Calculated properties

1. rhombohedral O2S2Sc3 in R-3m, no. 166, spin-orbit: if heavy: anisotropic Eliashberg theory in r2SCAN superconducting transition temperature from anisotropic Eliashberg theory in r2SCAN, including any correction for spin-orbit coupling 25.9 K